## CaSb10O10S6 (C2/c), (001) surface, ending in O over S, from the bulk band edges
DFT-r2SCAN results
valence band maximum below the vacuum level: 5.9 eV

## Rb2S5 (P212121, #19), (0 1 1) surface plane, top layer Rb (out of Rb2S2), then a half layer of S, RbS2 (out of Rb2S2) and S, from the bulk band edges
r2SCAN+rVV10 results
valence band maximum below the vacuum level: 3.6 eV

## Pb2FeBiO6 (C2/m, #12), (0 1 0) surface plane, film thickness 11.3 Å
DFT-PBEsol results
remark: not the ground state
valence band maximum below the vacuum level: 5.3 eV

## K3SmAs2S8 (C2/c, #15), (0 1 0) surface plane, top layer K2S2 (out of K3S2), then 2 As, from the bulk band edges
r2SCAN+rVV10 results
remark: 4f levels left out
valence band maximum below the vacuum level: 4.8 eV

## C12H12Dy2N2O16 (P-1, #2), (1 0 0) surface plane, top layer H (out of CH2O), then CH, H (out of HN), H, H, a half layer of O, H, N (out of HN), C (out of CH) and C, from the bulk band edges
r2SCAN+rVV10 results
remark: 4f levels left out
valence band maximum below the vacuum level: 5.7 eV

## Rb2Sb2Al2O7 (P-3m1, #164), (10-11) surface plane, film thickness 12.7 Å
DFT-PBEsol results
valence band maximum below the vacuum level: 4.8 eV

## M'-type GdTaO4, (1 1 -1) surface plane, top layer O, then 2 O, from the bulk band edges
DFT-HSE06 results
valence band maximum below the vacuum level: 8.2 eV

## Sr2HfS4 (Pbam, #55), (1 0 0) surface plane, film thickness 18.2 Å
HSE12s+SOC results
valence band maximum below the vacuum level: 5.8 eV

## LiZnN (F-43m, #216), (3 1 1) surface plane, top layer a half layer of Li, then Zn, from the bulk band edges
DFT-HSE06 results
valence band maximum below the vacuum level: 3.8 eV

## BaGd2PdO5 (P4/mbm, #127), (1 0 1) surface plane, film thickness 4.4 Å
DFT-PBEsol results
valence band maximum below the vacuum level: 3.9 eV

## B2 BaTe, (3 2 1) surface plane, top layer BaTe, then BaTe, from the bulk band edges
DFT-HSE06 results
valence band maximum below the vacuum level: 4.1 eV
measured: BaTe (cubic, Fm-3m): surface ionisation energy = 4.8 eV (298 K, photoelectric threshold)

## CuBSeS (Cc, #9), (2 0 -1) surface plane, top layer Se, then B, from the bulk band edges
DFT-HSE06 results
valence band maximum below the vacuum level: 5.5 eV